Simulation summary

| Formula | Space group | Method | Result |
|---|---|---|---|
| Ti4SiC2 | Cmcm | DFT-r2SCAN | mean Bader charge on titanium atoms 1.43 e; mean Bader charge on silicon atoms -1.67 e; mean Bader charge on carbon atoms -2.03 e |
| Cs<sub>4</sub>NpPu<sub>3</sub>Se<sub>8</sub> | R-3m, no. 166 | r2SCAN+rVV10 | mean Bader charge on cesium atoms 0.77 e; mean Bader charge on neptunium atoms 1.81 e; mean Bader charge on plutonium atoms 1.74 e; mean Bader charge on selenium atoms -1.26 e |
| La<sub>3</sub>B<sub>2</sub>N<sub>4</sub> | Immm, no. 71 | DFT-r2SCAN | mean Bader charge on lanthanum atoms 1.83 e; mean Bader charge on boron atoms 1.27 e; mean Bader charge on nitrogen atoms -2.01 e |
| Hf<sub>3</sub>MoB<sub>4</sub> | Pm, no. 6 | DFT-r2SCAN | mean Bader charge on hafnium atoms 1.46 e; mean Bader charge on molybdenum atoms 0.35 e; mean Bader charge on boron atoms -1.18 e |